According to DFT-r2SCAN, ThCr2Si2-type LaIr2Si2 (temperature: 2300, phases: both) has a change of enthalpy from crystal to melt at 2300 K, by ab initio dynamics of 202.5 kJ/mol, a change of volume from crystal to melt at 2300 K, by ab initio dynamics of 9.3 %, a density of the melt at 2300 K, by ab initio dynamics of 9.15 g/cm³, a density of states at the Fermi level of the melt at 2300 K, by ab initio dynamics of 0.55 per eV and atom and a volume of the crystal at 2300 K, by ab initio dynamics of 19.23 Å³ per atom.